First-principles data

Q: What does r²SCAN give for BaTaO3 (space group Pm-3m)?
A: The total magnetic moment per formula unit is 0.00 μB.

Task: estimate the LDA result for CrTiHfN3 (space group Imm2) (remark: another spin order may be lower).
Answer: total magnetic moment per formula unit 1.84 μB

Task: estimate the r²SCAN result for CsScTeS (space group Pnma).
Answer: total magnetic moment per formula unit 0.00 μB

Q: What does r²SCAN give for CuMn2SnO6 (space group R3) (remark: another spin order may be lower)?
A: The total magnetic moment per formula unit is 7.0 μB.

Task: estimate the GGA-PBEsol result for MnFe11Ag4Pd2Ni2 (space group I4mm) (remark: another spin order may be lower).
Answer: total magnetic moment per formula unit 33.59 μB

Task: estimate the r²SCAN result for SrZn2MoN4 (space group I-42d).
Answer: total magnetic moment per formula unit 0.00 μB

Q: What does WC give for Sr2MnTaO6 (space group Fm-3m) (remark: another spin order may be lower)?
A: The total magnetic moment per formula unit is 3.98 μB.

Task: estimate the HSEsol result for In3AsSe3 (space group Cm).
Answer: total magnetic moment per formula unit 0.00 μB

Q: What does r2SCAN+U give for ScCr(BO3)2 (space group R-3) (remark: the magnetic order is undecided)?
A: The total magnetic moment per formula unit is 3.0 μB.

Task: estimate the r2SCAN+rVV10 result for CaGdMg2 (space group P4/mmm).
Answer: total magnetic moment per formula unit 0.00 μB

Q: What does GGA-PBE give for Fe3CoPt4 (space group C2/m) (remark: another spin order may be lower)?
A: The total magnetic moment per formula unit is 12.36 μB.

Q: What does r2SCAN+rVV10 give for Cu16Mg7CrSn8Te32 (space group I222) (remark: the magnetic order is undecided)?
A: The total magnetic moment per formula unit is 4.00 μB.

Task: estimate the r²SCAN result for Pr4Zn2P2O5 (space group P6_3mc) (remark: 4f moments left out).
Answer: total magnetic moment per formula unit 0.00 μB

Q: What does r²SCAN give for antiperovskite Ca3SnO (space group Pm-3m)?
A: The total magnetic moment per formula unit is 0.00 μB.

Task: estimate the r2SCAN+rVV10 result for Tl3La2Br15 (space group R32).
Answer: total magnetic moment per formula unit 0.00 μB

Q: What does r2SCAN+U give for Be2CoCrO4 (space group R-3m)?
A: The total magnetic moment per formula unit is 0.00 μB.

Q: What does r²SCAN give for Rh2CrSi (space group I4/mmm)?
A: The total magnetic moment per formula unit is 0.00 μB.

Task: estimate the PBE+D2 result for CoFe (space group Pm-3m).
Answer: total magnetic moment per formula unit 4.50 μB

Q: What does r²SCAN give for BaPd5 (space group P6/mmm)?
A: The total magnetic moment per formula unit is 0.00 μB.

Task: estimate the r²SCAN result for Co2CuGe3 (space group P6_3/mcm).
Answer: total magnetic moment per formula unit 0.00 μB

Q: What does r²SCAN give for Ga5RuO4 (space group P1)?
A: The total magnetic moment per formula unit is 0.00 μB.

Task: estimate the r²SCAN result for Sc2Pd5Al (space group Pbam).
Answer: total magnetic moment per formula unit 0.00 μB

Q: What does r²SCAN give for CrZr2S4 (space group C2/m)?
A: The total magnetic moment per formula unit is 0.00 μB.

Task: estimate the r²SCAN result for ScMg2Rh3 (space group P-3m1).
Answer: total magnetic moment per formula unit 0.00 μB

Q: What does r2SCAN+U+rVV10 give for CrRhBr6 (space group C2)?
A: The total magnetic moment per formula unit is 3.00 μB.

Task: estimate the vdW-DF-cx result for CuFeCr4S8 (space group F-43m) (remark: not the ground state).
Answer: total magnetic moment per formula unit 14.83 μB

Q: What does r²SCAN give for Ba2Ag3Cd (space group Imm2)?
A: The total magnetic moment per formula unit is 0.00 μB.

Q: What does GGA-PBEsol give for Ta3FeS6 (space group P6_322) (remark: other calculations of this phase find no net moment)?
A: The total magnetic moment per formula unit is 0.57 μB.

Q: What does r²SCAN give for La3TlAs (space group Cmcm)?
A: The total magnetic moment per formula unit is 1.23 μB.

Q: What does rSCAN give for RbFeGaF6 (space group P312) (remark: another spin order may be lower)?
A: The total magnetic moment per formula unit is 4.00 μB.

Task: estimate the PBEsol+SOC result for VPb2Br6 (space group C2/m) (remark: another spin order may be lower).
Answer: total magnetic moment per formula unit 2.99 μB

Q: What does r²SCAN give for Fe2Al13 (space group P-1)?
A: The total magnetic moment per formula unit is 0.00 μB.